DFT results

According to r2SCAN, Ga1 Ni4 Zn1 in C2/m, no. 12 has an unscreened plasma frequency of 5.22 eV, an rms Fermi velocity ⟨v_F²⟩^(1/2) of 4.32 ×10⁵ m/s, a figure of merit ρ_0λ of 8.13 ×10⁻¹⁶ Ω m², a lowest plasma frequency ω_p of 4.90 eV, an ω_p,max of 5.39 eV and a ρλ product along the best axis of 7.23 ×10⁻¹⁶ Ω m².
According to r2SCAN, AgZn6Ga in Amm2 has an unscreened plasma frequency of 8.42 eV, an rms Fermi velocity ⟨v_F²⟩^(1/2) of 12.4 ×10⁵ m/s, a figure of merit ρ_0λ of 8.99 ×10⁻¹⁶ Ω m², a lowest plasma frequency ω_p of 8.22 eV, an ω_p,max of 8.68 eV and a ρλ product along the best axis of 8.63 ×10⁻¹⁶ Ω m².
At the r2SCAN level, Pd2AuBi in P4/mmm shows an unscreened plasma frequency of 5.20 eV, an rms Fermi velocity ⟨v_F²⟩^(1/2) of 7.73 ×10⁵ m/s, a figure of merit ρ_0λ of 14.4 ×10⁻¹⁶ Ω m², a lowest plasma frequency ω_p of 5.03 eV, an ω_p,max of 5.52 eV and a ρλ product along the best axis of 12.3 ×10⁻¹⁶ Ω m².
According to r2SCAN+rVV10, As2 Ba6 O1 P1 in P21/c, no. 14 has an unscreened plasma frequency of 0.75 eV, an rms Fermi velocity ⟨v_F²⟩^(1/2) of 1.55 ×10⁵ m/s, a figure of merit ρ_0λ of 149 ×10⁻¹⁶ Ω m², a lowest plasma frequency ω_p of 0.58 eV, an ω_p,max of 0.92 eV and a ρλ product along the best axis of 101 ×10⁻¹⁶ Ω m².
At the r2SCAN level, Ca2NiPtZn in Imm2 shows an unscreened plasma frequency of 4.77 eV, an rms Fermi velocity ⟨v_F²⟩^(1/2) of 6.06 ×10⁵ m/s, a figure of merit ρ_0λ of 13.9 ×10⁻¹⁶ Ω m², a lowest plasma frequency ω_p of 4.11 eV, an ω_p,max of 5.36 eV and a ρλ product along the best axis of 11.0 ×10⁻¹⁶ Ω m².
At the r2SCAN level, Ag3 Mg4 Rh2 in P-3m1, no. 164 shows an unscreened plasma frequency of 5.35 eV, an rms Fermi velocity ⟨v_F²⟩^(1/2) of 7.75 ×10⁵ m/s, a figure of merit ρ_0λ of 14.1 ×10⁻¹⁶ Ω m², a lowest plasma frequency ω_p of 4.59 eV, an ω_p,max of 5.70 eV and a ρλ product along the best axis of 13.0 ×10⁻¹⁶ Ω m².
According to r2SCAN+rVV10, Ag3 Ba1 Bi2 in C2/m, no. 12 has an unscreened plasma frequency of 2.77 eV, an rms Fermi velocity ⟨v_F²⟩^(1/2) of 5.46 ×10⁵ m/s, a figure of merit ρ_0λ of 38.5 ×10⁻¹⁶ Ω m², a lowest plasma frequency ω_p of 1.37 eV, an ω_p,max of 3.52 eV and a ρλ product along the best axis of 24.1 ×10⁻¹⁶ Ω m².
At the r2SCAN level, Ga3 Ni2 Sc3 in P-62m, no. 189 shows an unscreened plasma frequency of 4.07 eV, an rms Fermi velocity ⟨v_F²⟩^(1/2) of 4.18 ×10⁵ m/s, a figure of merit ρ_0λ of 13.6 ×10⁻¹⁶ Ω m², a lowest plasma frequency ω_p of 2.82 eV, an ω_p,max of 5.81 eV and a ρλ product along the best axis of 7.01 ×10⁻¹⁶ Ω m².
According to r2SCAN, Ba4 Bi1 Ir3 O12 in C2/m, no. 12 has an unscreened plasma frequency of 0.36 eV, an rms Fermi velocity ⟨v_F²⟩^(1/2) of 0.68 ×10⁵ m/s, a figure of merit ρ_0λ of 297 ×10⁻¹⁶ Ω m², a lowest plasma frequency ω_p of 0.02 eV, an ω_p,max of 0.55 eV and a ρλ product along the best axis of 139 ×10⁻¹⁶ Ω m².
At the r2SCAN level, Al1 La6 Mg5 in Cmmm, no. 65 shows an unscreened plasma frequency of 2.37 eV, an rms Fermi velocity ⟨v_F²⟩^(1/2) of 2.54 ×10⁵ m/s, a figure of merit ρ_0λ of 24.7 ×10⁻¹⁶ Ω m², a lowest plasma frequency ω_p of 1.99 eV, an ω_p,max of 2.82 eV and a ρλ product along the best axis of 20.3 ×10⁻¹⁶ Ω m².
At the r2SCAN level, C1 In1 Y2 Zr1 in P4/mmm, no. 123 shows an unscreened plasma frequency of 2.99 eV, an rms Fermi velocity ⟨v_F²⟩^(1/2) of 4.25 ×10⁵ m/s, a figure of merit ρ_0λ of 23.8 ×10⁻¹⁶ Ω m², a lowest plasma frequency ω_p of 2.88 eV, an ω_p,max of 3.19 eV and a ρλ product along the best axis of 21.3 ×10⁻¹⁶ Ω m².
At the r2SCAN level, In1 Ni4 Zr1 in F-43m, no. 216 shows an unscreened plasma frequency of 3.13 eV, an rms Fermi velocity ⟨v_F²⟩^(1/2) of 2.55 ×10⁵ m/s, a figure of merit ρ_0λ of 14.0 ×10⁻¹⁶ Ω m² and a transport spin polarization P_t of 13 %.
According to r2SCAN, C1 N1 P1 Ti3 in P-3m1, no. 164 has an unscreened plasma frequency of 2.58 eV, an rms Fermi velocity ⟨v_F²⟩^(1/2) of 3.68 ×10⁵ m/s, a figure of merit ρ_0λ of 29.4 ×10⁻¹⁶ Ω m², a lowest plasma frequency ω_p of 2.39 eV, an ω_p,max of 2.67 eV and a ρλ product along the best axis of 27.7 ×10⁻¹⁶ Ω m².
According to r2SCAN, Ba3 Rh2 Zn4 in C2/m, no. 12 has an unscreened plasma frequency of 2.66 eV, an rms Fermi velocity ⟨v_F²⟩^(1/2) of 3.62 ×10⁵ m/s, a figure of merit ρ_0λ of 27.0 ×10⁻¹⁶ Ω m², a lowest plasma frequency ω_p of 2.27 eV, an ω_p,max of 2.89 eV and a ρλ product along the best axis of 23.8 ×10⁻¹⁶ Ω m².
According to r2SCAN, ordered Sc3AsSe1.5S0.5 in C2/m, no. 12 has an unscreened plasma frequency of 3.37 eV, an rms Fermi velocity ⟨v_F²⟩^(1/2) of 4.55 ×10⁵ m/s, a figure of merit ρ_0λ of 21.0 ×10⁻¹⁶ Ω m², a lowest plasma frequency ω_p of 2.83 eV, an ω_p,max of 3.91 eV and a ρλ product along the best axis of 16.2 ×10⁻¹⁶ Ω m².
According to r2SCAN+rVV10, Ag5 Cl12 La2 in P-1, no. 2 has an unscreened plasma frequency of 0.91 eV, an rms Fermi velocity ⟨v_F²⟩^(1/2) of 1.87 ×10⁵ m/s, a figure of merit ρ_0λ of 114 ×10⁻¹⁶ Ω m², a lowest plasma frequency ω_p of 0.21 eV, an ω_p,max of 1.52 eV and a ρλ product along the best axis of 40.9 ×10⁻¹⁶ Ω m².